DFT results

tetragonal YAu₅As (space group P4/mmm, tetragonal) / DFT-PBEsol / volume of the conventional unit cell (Z = 1) 136.9 Å³ / volume per atom 19.56 Å³
WTiSi3C5 (space group P3m1) / DFT-r2SCAN / volume of the conventional unit cell 114.2 Å³ / number of atoms in the cell 10
rhombohedral BiAlO₃ (space group R32, rhombohedral) / DFT-r2SCAN / volume of the conventional unit cell (hexagonal axes) 364.6 Å³ / number of atoms in the cell 30 / volume per atom 12.15 Å³
KNbO2 (space group R-3m) / DFT-r2SCAN / volume of the conventional unit cell (hexagonal axes, Z = 3) 154.7 Å³
orthorhombic Mn₂ThU₇N₁₆ (space group Amm2, orthorhombic) / DFT-r2SCAN / volume of the conventional unit cell (Z = 2) 642.7 Å³ / volume per atom 12.36 Å³
cubic MnFeSn₂ (space group Fm-3m, cubic) / PET-OMat-S (machine-learned potential) / volume of the conventional unit cell 247.9 Å³ / number of formula units Z 4
CeNi4Pb (space group Cmmm) / MACE-MPA-0 (machine-learned potential) / volume of the conventional unit cell 194.8 Å³ / number of formula units Z 2 / volume per atom 16.23 Å³
cubic Mn₇Fe (space group Fm-3m, cubic) / DFT-r2SCAN / volume of the conventional unit cell (32 atoms) 430.7 Å³
Zr2VAl3 (space group P63/mmc) / DFT-r2SCAN / volume of the conventional unit cell 215.0 Å³ / number of formula units Z 2
ZnSe (space group Pmmn) / DFT-r2SCAN / volume of the conventional unit cell 295.7 Å³ / number of atoms in the cell 12
hcp Fe (space group P63/mmc) / DFT (LDA) / volume of the conventional unit cell (2 atoms) 19.08 Å³
Sb2Te3 (space group P21/c) / r²SCAN+rVV10 / volume of the conventional unit cell (20 atoms) 676.0 Å³ / volume per atom 33.80 Å³
FrRb11(OCN)11(SCN) (space group P1) / r²SCANh / volume of the conventional unit cell (48 atoms) 912.0 Å³
MgAg2 (space group Cmcm) / PET-OMat-S (machine-learned potential) / volume of the conventional unit cell 218.2 Å³ / number of formula units Z 4
trigonal Hg₂Mg₂S₃Se (space group P3m1, trigonal) / PET-OMat-S (machine-learned potential) / volume of the conventional unit cell 414.4 Å³ / number of formula units Z 2 / volume per atom 25.90 Å³
tetragonal YRuSiF (space group P4/nmm, tetragonal) / DFT-PBE / volume of the conventional unit cell (Z = 2) 129.8 Å³
trigonal ZrP₂O₆H₂ (space group P-3m1, trigonal) / SevenNet-0+D3(BJ) (machine-learned potential) / volume of the conventional unit cell 140.7 Å³ / number of formula units Z 1 / volume per atom 12.79 Å³
orthorhombic V₃C (space group Pnma, orthorhombic) / DFT-PBEsol / volume of the conventional unit cell (Z = 4) 170.7 Å³ / volume per atom 10.67 Å³
Mg3LaY2Ag3 (space group Amm2) / DFT-PBEsol / volume of the conventional unit cell (18 atoms) 423.6 Å³
B2 lead monotelluride / DFT-HSE06 / volume of the conventional unit cell 62.52 Å³ / number of atoms in the cell 2
orthorhombic VCu₅ (space group Cmmm, orthorhombic) / HISS (remark: not the ground state; doubtful: the cell isn't fully relaxed) / volume of the conventional unit cell (12 atoms) 154.9 Å³ / volume per atom 12.91 Å³
GaBS3 (space group Cc) / r²SCANh / volume of the conventional unit cell (Z = 4) 350.4 Å³
HgBa2Ca2Zn3O8 (space group P4/mmm) / DFT (LDA) / volume of the conventional unit cell 227.9 Å³ / number of formula units Z 1
trigonal KMgSbCl₆ (space group P312, trigonal) / DFT-HSE06 / volume of the conventional unit cell 273.8 Å³ / number of atoms in the cell 9